Calculated properties

At the r²SCAN+U+rVV10 level, Be2MnI8 (C2/m) shows a Mn-site μ_spin magnitude (incl. SOC) of 4.30 μB and a net spin moment with SOC of 3.43 μB per formula unit.